NiInCl$_{3}$ in Pm$\bar{3}$m / r2SCAN+U+rVV10 / density: 4.20 g/cm^3 / decomposition energy ΔE$_{d}$ (compound minus competing phases): 153 meV per atom
MgFeO$_{3}$ in R3 / r2SCAN+U / density: 4.34 g/cm^3 / decomposition energy ΔE$_{d}$ (compound minus competing phases): 107 meV per atom
Zr$_{10}$Sn$_{6}$Sb in P$\bar{3}$1m, without spin polarization / r2SCAN / density: 7.53 g/cm^3 / atomisation energy per atom: 5.35 eV atom⁻¹ / electronic density of states at the Fermi level N(E$_{F}$): 0.48 per eV per atom
BaY$_{2}$O$_{4}$ (barium yttrium oxide) in Pnma / r2SCAN / density: 5.77 g/cm^3 / decomposition energy ΔE$_{d}$ (compound minus competing phases): -29 meV per atom / atomisation energy per atom: 6.68 eV atom⁻¹
SrTiTeO6 in P312 / r2SCAN / density: 4.76 g/cm^3 / decomposition energy ΔE$_{d}$ (compound minus competing phases): -39 meV per atom / atomisation energy per atom: 5.32 eV atom⁻¹
Cu$_{3}$BSe$_{3}$ in R3 / r2SCAN / density: 5.49 g/cm^3 / decomposition energy ΔE$_{d}$ (compound minus competing phases): 185 meV per atom / atomisation energy per atom: 3.66 eV atom⁻¹
TlBCl4 in I-42m / r2SCAN / density: 3.43 g/cm^3 / atomisation energy per atom: 3.41 eV atom⁻¹
ZnBePN3 in Cc / r2SCAN / density: 4.52 g/cm^3 / decomposition energy ΔE$_{d}$ (compound minus competing phases): 13 meV per atom / atomisation energy per atom: 4.68 eV atom⁻¹
LaPt$_{2}$Be$_{2}$ in Fddd / r2SCAN / density: 10.52 g/cm^3 / atomisation energy per atom: 5.47 eV atom⁻¹ / electronic density of states at the Fermi level N(E$_{F}$): 0.476 per eV per atom
NaBF$_{4}$ (sodium fluoroborate) in I$\bar{4}$ / PBE / density: 1.36 g/cm^3 / decomposition energy ΔE$_{d}$ (compound minus competing phases): 26 meV per atom / atomisation energy per atom: 4.92 eV atom⁻¹; vs experimental value: NaBF4 (orthorhombic, Cmcm): density 2.47 g/cm³ (293 K)
InGa3O3N2 in P63mc / r2SCAN / density: 6.42 g/cm^3 / decomposition energy ΔE$_{d}$ (compound minus competing phases): 27 meV per atom / atomisation energy per atom: 4.58 eV atom⁻¹
Sm$_{2}$ZrN$_{3}$ in C2/m / PBE / density: 8.22 g/cm^3 / decomposition energy ΔE$_{d}$ (compound minus competing phases): -13 meV per atom / electronic density of states at the Fermi level N(E$_{F}$): 0.19 per eV per atom
Rb$_{2}$SrCr$_{2}$O$_{8}$ in R$\bar{3}$m / r2SCAN / density: 3.93 g/cm^3 / decomposition energy ΔE$_{d}$ (compound minus competing phases): -2 meV per atom / atomisation energy per atom: 4.87 eV atom⁻¹
HfPtSi in Pnma / PBE / density: 13.66 g/cm^3 / decomposition energy ΔE$_{d}$ (compound minus competing phases): -114 meV per atom / atomisation energy per atom: 6.60 eV atom⁻¹ / electronic density of states at the Fermi level N(E$_{F}$): 0.08 per eV per atom
LiBO$_{2}$ (lithium metaborate) in Cc / r2SCAN / density: 2.89 g/cm^3 / decomposition energy ΔE$_{d}$ (compound minus competing phases): -25 meV per atom / atomisation energy per atom: 5.92 eV atom⁻¹; vs experimental value: LiBO2 (phase not stated): density 2.18 g/cm³ (298 K, monoclinic)
RaYMn$_{2}$O$_{6}$ in Pmc2$_{1}$ / r2SCAN / density: 7.32 g/cm^3 / decomposition energy ΔE$_{d}$ (compound minus competing phases): 111 meV per atom / atomisation energy per atom: 5.60 eV atom⁻¹ / electronic density of states at the Fermi level N(E$_{F}$): 0.12 per eV per atom